Simulation summary

crystal & space group & theory & result \\
\hline
CuYTeS & Cm, No. 8 & HSE12 & unit cell volume 391.0 Å³; number of formula units Z 4 \\
CNH$_6$F & R3m, No. 160 & PBE+D3(BJ) & unit cell volume (hexagonal axes, 27 atoms) 223.7 Å³ \\